Calculated properties

Crystal	Theory	Remark	Result	lab value
interface between a-P0.8La0.2O2.3 and GaN	r²SCAN with hybrid band edges	a learned potential made the glass	ΔEv (barrier for holes) 1.315 eV	-
anti-ThCr2Si2-type Gd2BiO2(001) contact on orthorhombic Bi2SiO5(100)	r²SCAN+rVV10 with HSE06 band edges	this method failed a lab check: a barrier's change between two metals on one substrate; 4f levels left out	hole injection barrier 2.88 eV	-
amorphous Ti0.9Al0.1O1.95 on Si	r²SCAN with hybrid band edges	a learned potential made the glass; this method failed its lab check	ΔEv (barrier for holes) 3.436 eV	-
a-Al2O3–crystalline MoAlN2 interface	r²SCAN with HSE06 band edges	a learned potential made the glass; doubtful	hole injection barrier 4.997 eV	-
a-ZrO2–MoTa interface	r²SCAN with HSE06 band edges	a learned potential made the glass; doubtful	hole injection barrier 3.96 eV	-
BiTi on amorphous HfO2	r²SCAN with HSE06 band edges	a learned potential made the glass; doubtful	hole injection barrier 4.162 eV	-
a-HfO2–crystalline NbTaN2 interface, interfacial oxygen 2 nm⁻²	r²SCAN with HSE06 band edges	a learned potential made the glass; doubtful	hole injection barrier 3.615 eV	-
a-HfO2–AuBa interface	r²SCAN with HSE06 band edges	a learned potential made the glass; doubtful	hole injection barrier 4.59 eV	-
a-HfO2–NbTi interface	r²SCAN with HSE06 band edges	a learned potential made the glass; doubtful	hole injection barrier 4.23 eV	-
interface between a-Al0.9Si0.1O0.94N0.4 and 4H-SiC	r²SCAN with hybrid band edges	a learned potential made the glass	ΔEv (barrier for holes) 1.55 eV	-
a-Al2O3–PtRh interface	r²SCAN with HSE06 band edges	a learned potential made the glass; doubtful	hole injection barrier 3.34 eV	-
interface between a-LaLuO3 and Si(100)	r²SCAN with dielectric-dependent hybrid r²SCAN band edges	a learned potential made the glass; this method failed its lab check	ΔEv (barrier for holes) 2.40 eV; internal photoemission threshold 3.07 eV	the interface of Si with LaLuO3 (amorphous): valence band offset 2.1 eV (Si's edge is the higher, film, internal photoemission and photoconductivity)
interface between a-Zr0.8La0.2O1.9 and GaN	r²SCAN with hybrid band edges	a learned potential made the glass	ΔEv (barrier for holes) 1.166 eV	-
Mn3Ni on amorphous HfO2	r²SCAN with HSE06 band edges	a learned potential made the glass; doubtful	hole injection barrier 3.683 eV	-
a-ZrO2–largely disordered Pb interface, interfacial oxygen 4.5 nm⁻²	r²SCAN with HSE06 band edges	a learned potential made the glass; doubtful	hole injection barrier 3.368 eV	-
crystalline Lu3Hf on amorphous Al2O3 with 2 O/nm² between them	r²SCAN with HSE06 band edges	a learned potential made the glass; doubtful	hole injection barrier 4.894 eV	-
cubic TiN(100) contact on orthorhombic PbCl2(100)	r²SCAN+rVV10 with HSE06 band edges	this method failed a lab check: a barrier's change between two metals on one substrate	hole injection barrier 3.96 eV	-
a-ZrO2–Be interface	r²SCAN with HSE06 band edges	a learned potential made the glass; doubtful	hole injection barrier 4.20 eV	-
a-HfO2–Pb3Al interface	r²SCAN with HSE06 band edges	a learned potential made the glass; doubtful	hole injection barrier 4.122 eV	-
amorphous Y0.9La0.1O1.5 on GaN	r²SCAN with hybrid band edges	a learned potential made the glass	ΔEv (barrier for holes) 1.00 eV	-
a-HfO2–crystalline Rh interface, interfacial oxygen 2 nm⁻²	r²SCAN with HSE06 band edges	a learned potential made the glass; doubtful	hole injection barrier 2.729 eV	-
a-Al2O3–crystalline Mo3Ta interface	r²SCAN with HSE06 band edges	a learned potential made the glass; doubtful	hole injection barrier 4.093 eV	-
a-HfSiO4–crystalline CuMo interface, interfacial oxygen 2 nm⁻²	r²SCAN with HSE06 band edges	a learned potential made the glass; doubtful	hole injection barrier 3.957 eV	-
a-Al2O3–crystalline CrW interface	r²SCAN with HSE06 band edges	a learned potential made the glass; doubtful	hole injection barrier 4.313 eV	-